Calculated properties

Y3ScGeBiS2 in #6 by r²SCAN+SOC -> volume of the unit cell (Z = 1) 191.9 Å³
Ge4Sn in C2/m by GFN1-xTB (tight binding) -> volume of the conventional unit cell 513.4 Å³, number of formula units Z 4